Computed values

tetragonal Cu2AlBS4 in No. 82, Zn_Al defect, 1/4 substitution; N12 (remark: doubtful: the moment doesn't fit the electron count, so bands are partly filled on this k-mesh); calculated largest energy gap near the Fermi level: 2.293 eV; calculated energy separation between the highest filled and lowest empty states: 0.000 eV
hohmannite (Fe2O(SO4)2·8H2O) in P-1; r2SCAN+U+rVV10; valence band effective density of states Nv at 300 K: 8.3e+20 cm^-3; splitting between the top valence band and the next same-spin band: 0.00 eV; energy separation between the spin-up and spin-down valence-band maxima: 0.05 eV
ordered Hf0.5Zr0.5O2 in No. 7, (Vac_Hf + Vac_O) complex, atomically ordered alloy; r²SCAN (remark: v_Hf–v_O(-6) may not be converged; v_Hf can rearrange into a lower defect); pair binding energy (positive = bound) for (Vac_Hf–Vac_O)⁶⁻ from Vac_Hf⁴⁻ + Vac_O²⁻: -0.36 eV
dolomite CaMg(CO3)2, F_O defect, optimal growth conditions for forming the defect; r2SCAN with HSE06 band edges; ΔHf (EF = E_VBM + Eg/2): 2.47 eV
tetragonal Mg2Ge in No. 129; r²SCAN; ρλ product along the least favorable axis: 38.3 ×10⁻¹⁶ Ω m²
monoclinic Ag2Al2Te3S in No. 5, Te_S defect, optimal growth conditions for forming the defect; r2SCAN+rVV10 with HSE06 band edges (remark: Its formation energy is below zero at every Fermi level, so either the crystal takes up this defect in bulk, or a competing phase that would limit it isn't listed); E_form at the VBM (q = +2): 0.54 eV; E_form at the VBM (q = +1): 0.05 eV; E_form at the VBM (q = 0): -0.16 eV
amorphous Ge48Sb17Se27S8; r2SCAN with HSE06's shift (remark: a learned potential made the glass; this method failed a lab check: Tauc gap, between like materials); calculated band gap energy by the Tauc method: 0.452 eV
monoclinic TaNb6Mo2 in No. 12; r²SCAN; R(450 nm): 58 %; R(550 nm): 57 %; R(633 nm): 58 %; R(650 nm): 59 %
RbK3Hg4Sb4Te10Se2 in Pm; r2SCANh; enthalpy of formation: -0.52 eV/atom
Rb3Cu2HgCl9 in P-3m1; r2SCAN+U+rVV10; absolute value of the spin moment μS at the Cu site (SOC included): 0.39 μB
monoclinic C8H4N2S2 in No. 14; optPBE-vdW; harmonic average of the effective mass of holes over crystal directions: 3.146 m_e
rhombohedral Zr3VS8 in No. 166; r2SCAN+rVV10 (remark: metallic, and in good metals electrons carry most of the heat); Pugh's ratio B/G: 1.96; longitudinal speed of sound: 4.13 km s⁻¹; transverse elastic wave velocity vt: 2.28 km s⁻¹; mean sound speed: 2.54 km s⁻¹; TD: 269 K; amorphous limit of the lattice thermal conductivity: 0.61 W/(m·K)
tetragonal HfZrCuZn in No. 99, fixed HfZrPdZn cell; SCAN+rVV10; calculated E_gap: 0.00 eV
rhombohedral Pd3Se2 in No. 155; PBEsol+DMFT at 600 K with a fixed double counting; magnetic-ion contribution to the states at the poorer edge of the DMFT gap (0 if there is no gap or a wide band sets it): 0.00 %
trigonal LaIrF6 in No. 163; r2SCAN shifted to the HSE06 gap+SOC; n(0): 1.60; electronic contribution to the dielectric constant: 2.55; refractive index n (λ = 589 nm): 1.61; long-wavelength Δn: 0.025; birefringence at 589 nm: 0.027; constringence: 54
LaPrGd2Cu2TiO10 in P21; r2SCAN+U (remark: 4f moments left out); largest site-resolved magnetic moment: 6.84 μB; net magnetization: 0.00 T; energy gain of the FM state over the most stable alternative spin configuration: -77.8 meV per magnetic atom